{"formula": "platinum monoboride (PtB)", "sg": "I4/mmm, #139", "xc": "r2SCAN", "unit cell volume (8 atoms) [Å³]": 109.7, "volume per atom [Å³]": 13.71}
{"formula": "rock-salt YSb", "sg": "Fm-3m", "xc": "AM05", "unit-cell volume [Å³]": 229.6, "number of formula units Z": 4}
{"formula": "Na2ThBr3Cl3", "sg": "P31m, #157", "xc": "r2SCAN+D3(BJ)-ATM", "cell volume (Z = 1) [Å³]": 277.9}
{"formula": "ordered GaSb0.5P0.5", "sg": "P-4m2, #115", "xc": "MS-PBEl", "conventional cell volume [Å³]": 98.90, "number of atoms in the cell": 4}
{"formula": "Sc4AsTe3Se", "sg": "Cm, #8", "xc": "PBEsol", "unit cell volume [Å³]": 442.2, "number of formula units Z": 2}
{"formula": "cesium tetrafluoroantimonate(III) (CsSbF4)", "sg": "C2, #5", "xc": "r2SCAN", "unit cell volume (12 atoms) [Å³]": 260.1}
{"formula": "Li5Ag4Sb3", "sg": "I-4m2, #119", "xc": "r2SCAN", "unit cell volume [Å³]": 443.5, "number of formula units Z": 2, "volume per atom [Å³]": 18.48}
{"formula": "Pb2CdH6", "sg": "I4/mmm, #139", "xc": "r2SCAN", "cell volume V [Å³]": 229.2, "number of formula units Z": 2, "volume per atom [Å³]": 12.73}
{"formula": "MgBeZn2Se4", "sg": "Ama2, #40", "xc": "MACE-MPA-0 (machine-learned potential)", "cell volume V [Å³]": 731.1, "number of atoms in the cell": 32, "volume per atom [Å³]": 22.85}
{"formula": "HfNiAu", "sg": "I4mm, #107", "xc": "r2SCAN", "cell volume (6 atoms) [Å³]": 96.90}
{"formula": "Pb3Tl2O5F2", "sg": "I4/mmm, #139", "xc": "SevenNet-l3i5 (machine-learned potential)", "cell volume V [Å³]": 419.3, "number of atoms in the cell": 24, "volume per atom [Å³]": 17.47}
{"formula": "CoTi2WN5", "sg": "Cmc21, #36", "xc": "r2SCAN", "volume of the conventional unit cell (Z = 4) [Å³]": 403.6}
{"formula": "CoVO4", "sg": "Cmmm, #65", "xc": "r2SCAN", "volume of the conventional unit cell (Z = 2) [Å³]": 109.0, "volume per atom [Å³]": 9.080}
{"formula": "MoOBr2Cl2", "sg": "P1, #1", "xc": "r2SCAN+rVV10", "conventional cell volume [Å³]": 146.4, "number of formula units Z": 1, "volume per atom [Å³]": 24.39}
{"formula": "ordered In0.5Ga0.5Se", "sg": "P21/m, #11", "xc": "PET-OMAD-S (machine-learned potential)", "unit cell volume [Å³]": 234.0, "number of atoms in the cell": 8, "volume per atom [Å³]": 29.25}
{"formula": "Pd3NiSiGe3", "sg": "Pm, #6", "xc": "PET-OMat-S (machine-learned potential)", "unit cell volume (Z = 1) [Å³]": 124.2}
{"formula": "HfNbCS2", "sg": "P3m1, #156", "xc": "optB86b-vdW", "unit cell volume (Z = 1) [Å³]": 83.85, "volume per atom [Å³]": 16.77}
{"formula": "CaSrSi", "sg": "F-43m, #216", "xc": "r2SCAN", "unit cell volume [Å³]": 406.4, "number of atoms in the cell": 12}
{"formula": "CaMgSF2", "sg": "P4mm, #99", "xc": "PBEsol", "cell volume [Å³]": 80.09, "number of formula units Z": 1}
{"formula": "CaMgGe", "sg": "P63/mmc, #194", "xc": "HSE06", "volume of the conventional unit cell [Å³]": 141.2, "number of formula units Z": 2, "volume per atom [Å³]": 23.54}
{"formula": "CuGa2PSe2", "sg": "I-4m2", "xc": "TM", "conventional cell volume (12 atoms) [Å³]": 252.2}
{"formula": "SrFe2O4", "sg": "Imma, #74", "xc": "HSE06", "unit cell volume [Å³]": 355.8, "number of formula units Z": 4}
{"formula": "Na2CdPb", "sg": "Cmcm, #63", "xc": "r2SCAN", "cell volume V [Å³]": 464.3, "number of formula units Z": 4}
{"formula": "SnSi7", "sg": "R3m, #160", "xc": "r2SCAN", "unit cell volume (hexagonal axes) [Å³]": 521.8, "number of formula units Z": 3, "volume per atom [Å³]": 21.74}